Calculated properties

Q: What does r²SCAN give for cubic Pd13Te3 in Fd-3m?
A: The imaginary dielectric function ε_2 (interband only) at 3 eV is 11 and the imaginary dielectric function ε_2 (interband only) at 5 eV is 6.1.

Task: estimate the HSE06 + spin-orbit coupling result for mobile holes (h⁺) in alpha-AgAlO2.
Answer: Seebeck coefficient at 300 K and a carrier concentration of 1e+18 cm⁻³ 754 uV/K, Seebeck coefficient at 300 K and a carrier concentration of 1e+19 cm⁻³ 556 uV/K, Seebeck coefficient at 300 K and a carrier concentration of 1e+20 cm⁻³ 358 uV/K and Seebeck coefficient at 300 K and a carrier concentration of 1e+21 cm⁻³ 166 uV/K

Q: What does r²SCAN give for orthorhombic NiIr3 in Pmmm?
A: The g(E_F) is 0.89 per eV per atom.

Q: What does r2SCAN+rVV10 shifted to the HSE06 gap give for C11H8N2 in P-1?
A: The long-wavelength refractive index is 1.93, the ion-clamped dielectric constant is 3.71, the refractive index at a wavelength of 589 nm is 2.07, the long-wavelength Δn is 0.747, the birefringence value (Δn) at λ = 589 nm is 1.004 and the threshold energy for direct absorption of 1 per micrometer is 3.27 eV.

Task: estimate the r2SCAN+rVV10 result for P41212 SiO2(001) on F-43m ZnS(100).
Answer: shortest distance across the interface 1.85 angstrom

Task: estimate the r2SCAN+rVV10 result for triclinic BaBS3 in P1.
Answer: B_0 31 GPa

Task: estimate the r²SCAN result for LaNi5Ge2 in Immm (remark: metallic, and in good metals electrons carry most of the heat).
Answer: bulk/shear modulus ratio 2.79, longitudinal sound velocity 5.05 km/s, shear-wave speed c_s 2.49 km/s, mean acoustic wave velocity 2.79 km/s, Debye temperature 341 K and minimum lattice contribution to the thermal conductivity 0.94 W/m·K

Task: estimate the vdW-DF-C09 result for Pt substituting for Ag in Ag2Cu3Al8 in Cmmm (1 in 4) (remark: doubtful: it includes the strain energy of another functional's geometry).
Answer: ΔE_sub -2.61 eV

Task: estimate the r2SCAN+rVV10 result for triclinic C46H26Cl6 in P-1.
Answer: electron effective mass for density of states calculations 2.4 m₀, effective DOS N_c (T = 300 K) 9.4e+19 cm⁻³, energy difference between the first and second conduction bands 1.90 eV, hole effective mass 0.24 m₀, m_dh* 2.8 m₀ and VB effective density of states at 300 K 1.2e+20 cm⁻³

Q: What does r2SCAN with HSE06 band edges give for a N-on-O substitution in monoclinic CdSO4·H2O in P2_1/c (4e site at (0.28, 0.1, 0.23), most favorable growth conditions for the defect)?
A: The defect formation enthalpy with the Fermi energy at midgap is 2.81 eV.

Q: What does r2SCAN+D3(BJ) give for Ga2PbBr6 in R3 (-4.5% biaxial strain in the (0001) plane)?
A: The softest optical mode frequency at q = 0 (negative if unstable) is 16.49 cm^-1.

Q: What does BEEF-vdW give for rhombohedral La4Mg3Ga in R-3m (2 GPa)?
A: The DOS near E_F (about ±0.2 eV) is 1.062 states/eV per atom.